DFT results

irarsite (IrAsS) in P2<sub>1</sub>3 by DFT (r2SCAN) => unit cell volume (Z = 4) 196.2 Å³, volume per atom 16.35 Å³
LaZnAl3 in I4mm by DFT (r2SCAN) => volume of the conventional unit cell (10 atoms) 203.0 Å³
Ge1 Ni3 Si1 Ti1 in P-6m2 by rSCAN => volume of the unit cell (Z = 1) 74.55 Å³
Au1 Pt6 Sb1 in Fm-3m by SCAN => volume of the unit cell (32 atoms) 502.4 Å³, volume per atom 15.70 Å³
As1 K1 O4 Zn1 in I-4 by DFT (r2SCAN) => unit-cell volume 239.1 Å³, number of formula units Z 2
N3 Nb4 O1 in I4/mmm by DFT (r2SCAN) => unit cell volume (Z = 2) 173.1 Å³
Hf3 Pb1 in Pm-3m by HISS => cell volume (4 atoms) 89.14 Å³
C1 La1 Th1 in R-3m by r2SCAN+rVV10 => unit cell volume (hexagonal axes, Z = 6) 469.8 Å³, volume per atom 26.10 Å³